Calculated properties

Cs3U2Ge2O11 (No. 14) | r²SCAN+U | average Cs Bader charge 0.89 e | average U Bader charge 2.98 e | average Ge Bader charge 2.45 e | average O Bader charge -1.23 e
Cs3Rb2US6 (No. 12) | r²SCAN+rVV10 | Cs 5p orbital occupancy per atom 6.0 | centre of gravity of the occupied Cs 5p states with respect to the Fermi energy -7.95 eV | Rb 4p orbital occupancy per atom 6.0 | centre of gravity of the occupied Rb 4p states with respect to the Fermi energy -9.93 eV | U 6d orbital occupancy per atom 2.9 | U 5f orbital occupancy per atom 2.8